DFT results

According to r2SCAN+rVV10, Cu(HSeO3)2·2H2O (space group P21/c, monoclinic) has a mean vibrational wavenumber of the Cu sublattice of 201 cm-1, a mean vibrational wavenumber of the H sublattice of 1662 cm-1, a mean vibrational wavenumber of the Se sublattice of 250 cm-1 and a mean vibrational wavenumber of the O sublattice of 422 cm-1.
At the r²SCAN level, BYNO (Ba2YNbO6) (space group I4/m, tetragonal) shows a mean vibrational wavenumber of the Ba sublattice of 93 cm-1, a mean vibrational wavenumber of the Y sublattice of 205 cm-1, a mean vibrational wavenumber of the Nb sublattice of 250 cm-1 and a mean vibrational wavenumber of the O sublattice of 358 cm-1.